{"formula": "C₁₄H₁₀Br₂Cu₂N₄", "sg": "C2/c", "case": "S_N, 8f site at (0.07, 0.27, 0.09), in equilibrium with the host's decomposition products", "xc": "r²SCAN+rVV10 with HSE06 band edges", "remark": "further charges may be stable", "formation energy ΔEf with the Fermi level at the center of the bandgap [eV]": 1.97}
{"formula": "MgNi7B3", "sg": "I41/amd", "xc": "r²SCAN", "bulk resistivity times mean free path along the axis where the product is largest [×10⁻¹⁶ Ω m²]": 23.0}
{"formula": "Lu₃Y₅O₁₂ (lutetium yttrium oxide)", "sg": "P1", "xc": "r²SCAN", "peak center of the strongest Raman line [1/cm]": 379, "area percentage of the strongest Raman peak": 21, "Raman efficiency dS/dΩ of the most intense line [×10⁻⁹ per cm per sr]": 38, "combined scattering efficiency of all Raman-active modes [×10⁻⁹ per cm per sr]": 180, "average ion-clamped dielectric constant": 3.79}
{"formula": "ordered Mg₀.₂₅Zn₀.₇₅Te", "sg": "I-42m", "xc": "r²SCAN with spin–orbit coupling", "relaxation-time-normalized electrical conductivity of the undoped crystal parallel to the a axis at 900 K [×10¹⁸ per Ω m s]": 7e-05, "ratio of c-axis electrical conductivity to relaxation time at 900 K without doping [×10¹⁸ per Ω m s]": 6.3e-05}
{"formula": "Y₄Pd₁₂P (yttrium palladium phosphide)", "sg": "Im-3m", "case": "(110) surface", "xc": "r²SCAN", "surface energy per unit area [J/m^2]": 1.59}
{"formula": "WF₃ (tungsten fluoride)", "sg": "C2/m", "case": "+0.8% isotropic strain within the (001) plane", "xc": "r²SCAN+rVV10", "frequency of the lowest Γ-point optical mode (negative values denote imaginary frequencies) [1/cm]": 184.4}
{"formula": "tetragonal AlInP₂(112) [zincblende (110)] covered by tetragonal CdZnTe₂(100) [zincblende (110)]", "xc": "r²SCAN+rVV10", "work of interfacial separation [J/m^2]": 0.59, "shortest distance across the interface [Å]": 2.36, "potential step due to the interface dipole [eV]": 0.01}
{"formula": "NaHf₃Zr₆Al₆C₁₂Bi₂", "sg": "R-3m", "xc": "r²SCAN", "density [g/cc]": 7.28, "E_compound − E_competing phases [meV atom⁻¹]": 28, "energy of cohesion [eV atom⁻¹]": 6.43, "total DOS at the Fermi energy [per eV per atom]": 0.18}
{"formula": "CdHg2SeTe2", "sg": "Cm", "case": "neutral Se vacancy, 36-atom cell, from the pure elements", "xc": "HSE", "remark": "doubtful: it includes the strain energy of another functional's geometry", "defect formation energy [eV]": 2.17}
{"formula": "CrMn2Ga", "sg": "Fm-3m", "xc": "PET-OMat-S (machine-learned potential)", "formation enthalpy [eV atom⁻¹]": -0.08}
{"formula": "monoclinic HfO2", "sg": "P21/c", "case": "C on O's site next to interstitial F", "xc": "HSE", "remark": "C_O–F_i(+4) can rearrange into a lower defect; C_O–F_i(+3) can rearrange into a lower defect; C_O–F_i can rearrange into a lower defect", "ε(4+/3+) − Ev [eV]": 1.84, "Ec − ε(4+/3+) [eV]": 3.85}
{"formula": "In₅Cl₉ (indium chloride)", "sg": "R-3c", "xc": "r²SCAN+rVV10", "In 5s electron count per atom (filled states)": 1.5, "band center ε_5s − E_VBM of occupied In states [eV]": -2.30, "In 5p electron count per atom (filled states)": 1.0, "Cl 3p electron count per atom (filled states)": 5.4, "band center ε_3p − E_VBM of occupied Cl states [eV]": -2.05}